Computed values

Crystal	Symmetry	Method	Result
Sr₄CuAu₃	Pmm2, no. 25	r2SCAN	electrons per atom (filled shells, Cu 3d) 9.9; band centre from the Fermi level (filled shells, Cu 3d) -2.74 eV; electrons per atom (filled shells, Au 5d) 9.9; band centre from the Fermi level (filled shells, Au 5d) -4.79 eV
Sc₃Pd₂	P4/mbm, no. 127	r2SCAN	electrons per atom (filled shells, Sc 3d) 1.7; band centre from the Fermi level (filled shells, Sc 3d) -1.92 eV; electrons per atom (filled shells, Pd 4d) 9.3; band centre from the Fermi level (filled shells, Pd 4d) -3.82 eV
CuNiMnSe₃	P2₁/m, no. 11	r²SCAN+rVV10	electrons per atom (filled shells, Se 4p) 4.6; band centre from the Fermi level (filled shells, Se 4p) -3.46 eV
Mg₂Rh₄InSn	P4/mmm, no. 123	r2SCAN	electrons per atom (filled shells, Sn 5s) 1.3; band centre from the Fermi level (filled shells, Sn 5s) -8.57 eV; electrons per atom (filled shells, Sn 5p) 2.8; band centre from the Fermi level (filled shells, Sn 5p) -4.13 eV
Na2ZrSi4O11·2H2O	P21/c	r2SCAN	electrons per atom (filled shells, O 2p) 5.1; band centre from the valence band top (filled shells, O 2p) -2.51 eV
SnAs2Se4	R-3m	r²SCAN+rVV10	electrons per atom (filled shells, Sn 5s) 1.8; band centre from the valence band top (filled shells, Sn 5s) -5.87 eV; electrons per atom (filled shells, Sn 5p) 1.8; electrons per atom (filled shells, As 4s) 1.9; band centre from the valence band top (filled shells, As 4s) -10.55 eV; electrons per atom (filled shells, As 4p) 2.7
LaPt₂Ga	P6₃/mmc, no. 194	r2SCAN	electrons per atom (filled shells, La 5d) 2.0; band centre from the Fermi level (filled shells, La 5d) -2.97 eV; electrons per atom (filled shells, La 4f) 0.2; band centre from the Fermi level (filled shells, La 4f) -2.40 eV; electrons per atom (filled shells, Pt 5d) 9.0; band centre from the Fermi level (filled shells, Pt 5d) -3.46 eV
C₂₄H₁₆Cd₂N₁₈	P-1, no. 2	r²SCAN+rVV10	electrons per atom (filled shells, Cd 4d) 10; band centre from the valence band top (filled shells, Cd 4d) -6.78 eV; electrons per atom (filled shells, C 2p) 2.7; band centre from the valence band top (filled shells, C 2p) -5.56 eV; electrons per atom (filled shells, N 2p) 3.4; band centre from the valence band top (filled shells, N 2p) -4.30 eV